DFT results

We ran r2SCAN meta-GGA on W5Si3 (pentatungsten trisilicide) (I4/mcm, tetragonal) (absolute temperature 300 K) and found that its median MFP of heat-carrying phonons is 65 nm, its median vg of heat-carrying phonons is 2.8 km/s and its median τ of heat-carrying phonons is 26 ps.